{"formula": "Lu2HfO4F2", "sg": "P-3m1", "xc": "hybrid DFT (HSE06)", "cell volume V (9 atoms) [Å³]": 107.4}
{"formula": "K2NaLaP2", "sg": "Ibam", "xc": "DFT (r2SCAN)", "cell volume V [Å³]": 782.2, "number of atoms in the cell": 24}